With r2SCAN meta-GGA, we obtain for Nb₃Y₁₁O₂₄ (P1) a r2SCAN gap without the coupling of 3.73 eV.
With r2SCAN+rVV10, we obtain for ZnB₂F₈ (C2/m) an electron mass (at 13° from c) of 0.69 m_e, an electron mass (at 13° from the normal to the bc plane) of 0.82 m_e and an electron mass (along b) of 1.0 m_e.
With r2SCAN meta-GGA, we obtain for Cu5AgZn2 (Amm2) a bulk modulus of 139 GPa.
Calculations on Al₂Si₂O₉H₄ (Cc) with r2SCAN+rVV10 yield a hole density of states mass of 11 m_e, an effective density of valence states at 300 K of 9.8e+20 per cm³ and a distance to the next valence band of 0.00 eV.
With Boltzmann equation in r2SCAN+rVV10, we obtain for Mg₄TeSe₂S (P4̄m2) a share of the lattice thermal conductivity that is tunnelling between modes at 300 K by the Boltzmann equation in r2SCAN of 0.81 %, a ratio of the best direction's lattice thermal conductivity to the worst's at 300 K by the Boltzmann equation in r2SCAN of 1.85, a lattice thermal conductivity in its worst direction at 300 K by the Boltzmann equation in r2SCAN of 6.16 W/(m K), a mean width of the phonons, as a share of their frequency, at 300 K by the Boltzmann equation in r2SCAN of 0.81 %, a mean lattice thermal conductivity at 300 K by the Boltzmann equation in r2SCAN of 9.65 W/(m K) and a mean lattice thermal conductivity in r2SCAN with dispersion forces at 300 K in grains of 20 nm of 2.82 W/(m K).
Calculations on ZnCd₂MgSe₄ (R3m) with r2SCAN meta-GGA yield a lowest optical phonon at the zone centre (negative if imaginary) of 28.35 cm⁻¹, a mean electronic relative permittivity of 5.880 and a long-wavelength refractive index (mean over directions) of 2.425.
Calculations on Be₄RbAs₂P (C2/m) with DFT (PBEsol) yield an energy of formation of -0.23 eV per atom.
With MS0, we obtain for ZnAuAgGeSe₄ (I4̄) (remark: doubtful: the cell and its end members may not have kept one structure) an energy of mixing from Ag2ZnGeSe4 and Au2ZnGeSe4 in the I-4 structure of 0.216 meV/atom.
With r2SCAN+U+rVV10, we obtain for FeAgTlBr₄ (I4̄) an electron mass (in the ab plane) of 42 m_e and an electron mass (along c) of 42 m_e.
Calculations on U₂LiRbS₅ (I4/mcm) with r2SCAN meta-GGA yield a field gradient Vzz (Rb) of -1.93 ×10²¹ V/m², a field gradient's asymmetry (Rb) of 0.00, a quadrupole coupling size (Rb) of 6.24 MHz, a highest NQR line (Rb) of 3.12 MHz, a field gradient Vzz (Li) of -0.091 ×10²¹ V/m² and a field gradient's asymmetry (Li) of 0.00.
Calculations on AuSr₆As₂N (P2₁/c) with r2SCAN+rVV10 yield a states at the Fermi level of 0.13 per eV per atom.
With r2SCAN+D4, we obtain for In₅N₂P₃ (Cm) (remark: doubtful: it includes the strain energy of another functional's geometry) an energy of formation of -0.18 eV per atom.
With r2SCAN meta-GGA, we obtain for FeNiGa (P3m1) a permittivity at 633 nm (ε1) of -2.0 and a permittivity at 633 nm (ε2) of 17.
With LDA (VWN), we obtain for Sr₂BaO₃ (P3̄m1) a mean electron mass of 0.53 electron masses.
With r2SCAN meta-GGA, we obtain for NbAlBa₂O₆ (Fm3̄m) (temperature: 600) a lattice thermal conductivity in its best direction at 600 K by the Boltzmann equation in r2SCAN of 4.29 W/(m K), a mean lattice thermal conductivity with one isotope of each element at 600 K by the Boltzmann equation in r2SCAN of 4.29 W/(m K), a share of the heat-carrying phonons' scattering that is by four-phonon collisions at 600 K by the Boltzmann equation in r2SCAN of 9.0 %, a free path beyond which half of the heat is carried at 600 K by the Boltzmann equation in r2SCAN of 17.6 nm, a lattice thermal conductivity along a at 600 K by the Boltzmann equation in r2SCAN of 4.29 W/(m K) and a lattice thermal conductivity along b at 600 K by the Boltzmann equation in r2SCAN of 4.29 W/(m K).
With r2SCAN+rVV10, we obtain for RbSn3As3 (Pnma) an electron mass (along b) of 0.16 m_e, an electron mass (along a) of 0.45 m_e and an electron mass (along c) of 0.84 m_e.
With r2SCAN meta-GGA, we obtain for PtCd₂O₄ (Pbam) an electron mass (along b) of 0.28 m_e, an electron mass (along c) of 0.28 m_e and an electron mass (along a) of 0.31 m_e.
With HSE06 hybrid DFT, we obtain for TiZr₄Pb₅O₁₅ (Cm) a computed band gap with spin-orbit coupling of 3.79 eV, a density of 7.84 g/cm³ and an energy above competing phases of 41 meV/atom.
With r2SCAN+rVV10, we obtain for MgBaS₂ (Pmmn) a bulk over shear modulus of 1.94, a longitudinal sound speed of 4.98 km/s, a transverse sound speed of 2.75 km/s, a mean sound speed of 3.06 km/s, a Debye temperature of 311 K and a minimum lattice thermal conductivity of 0.68 W/(m K).
Calculations on TiZnLa₂O₆(0 1 0) (P2₁/c) (terminated by O over O and La, from the bulk band edges) with HSE06 hybrid DFT yield a surface ionization energy of 6.87 eV.
With r2SCAN meta-GGA, we obtain for orthorhombic ZnGeN₂ (Pna2₁) (temperature: 300, grain: 20) a lattice thermal conductivity in its best direction at 300 K by the Boltzmann equation in r2SCAN of 68.84 W/(m K), a mean lattice thermal conductivity with one isotope of each element at 300 K by the Boltzmann equation in r2SCAN of 70.21 W/(m K), a share of the heat-carrying phonons' scattering that is by four-phonon collisions at 300 K by the Boltzmann equation in r2SCAN of 3.8 %, a free path beyond which half of the heat is carried at 300 K by the Boltzmann equation in r2SCAN of 463.4 nm, a lattice thermal conductivity along a at 300 K by the Boltzmann equation in r2SCAN of 62.43 W/(m K) and a lattice thermal conductivity along b at 300 K by the Boltzmann equation in r2SCAN of 64.05 W/(m K).
With HSE06 hybrid DFT, we obtain for AgCu3Ga2 (P3m1) a computed band gap of 0.00 eV.
With r2SCAN with HSE06 band edges, we obtain for V_Si in SrSiO₃ (Pm3̄m) (under the most favorable growth conditions for the defect) a formation energy with Fermi level at valence band top (charge -4) of 10.53 eV.
Calculations on MgBeSn2As4 (I-4) with r2SCAN+rVV10 yield a density of 4.82 g/cm³, an energy above competing phases of 23 meV/atom and a cohesive energy of 3.41 eV/atom.
Calculations on VOF (Ama2) with HSE06 hybrid DFT yield a computed least direct gap of 2.15 eV.
With r2SCAN with HSE06 band edges, we obtain for N_O in wolframite-type VInO₄ (4g site at (0.25, 0.12, 0.61)) a zero phonon line (electron capture at charge 0) of 1.59 eV, a relaxation energy (electron capture at charge 0) of 0.95 eV, a mean phonon energy (electron capture at charge 0) of 62 meV, a lower bound on the Huang Rhys factor (electron capture at charge 0) of 15.4, a classical barrier to nonradiative capture (electron capture at charge 0) of 0.11 eV and an emission peak if radiative (electron capture at charge 0) of 0.64 eV.
Calculations on F_O in double perovskite PtMgLa₂O₆ (4e site (0.34, 0.21, 0.04)) with r2SCAN with HSE06 band edges yield a zero phonon line (hole capture at charge 0) of 2.09 eV, a relaxation energy (hole capture at charge 0) of 1.25 eV, a mean phonon energy (hole capture at charge 0) of 47 meV, a lower bound on the Huang Rhys factor (hole capture at charge 0) of 26.6, a classical barrier to nonradiative capture (hole capture at charge 0) of 0.14 eV and an emission peak if radiative (hole capture at charge 0) of 0.84 eV.
Calculations on an orthorhombic Ag₃AsS₄ (010)/trigonal ZrS₂ (0001) stack with r2SCAN+rVV10 yield a work of separation of 0.25 J/m², a shortest distance across of 2.90 Å and an interface dipole of 0.30 eV.
Calculations on TiZr₂Hf₂C₄N (C2/m) with r2SCAN meta-GGA yield an energy of formation of -1.21 eV per atom.
Calculations on CdMgBr₄ (R3̄m) with r2SCAN+rVV10 yield a distance to the next valence band of 0.00 eV.
Calculations on CoMnO3 (C2/m) with r2SCAN+U yield a field gradient Vzz (Co) of -9.64 ×10²¹ V/m², a field gradient's asymmetry (Co) of 0.49, a quadrupole coupling size (Co) of 97.9 MHz, a highest NQR line (Co) of 20.5 MHz, a field gradient Vzz (Mn) of -4.08 ×10²¹ V/m² and a field gradient's asymmetry (Mn) of 0.54.
Calculations on GaTeI₇ (Pc) with r2SCAN+rVV10 yield a field gradient Vzz (Ga) of -1.06 ×10²¹ V/m², a field gradient's asymmetry (Ga) of 0.50, a quadrupole coupling size (Ga) of 4.38 MHz, a highest NQR line (Ga) of 2.28 MHz, a field gradient Vzz (Te) of -21.6 ×10²¹ V/m² and a field gradient's asymmetry (Te) of 0.38.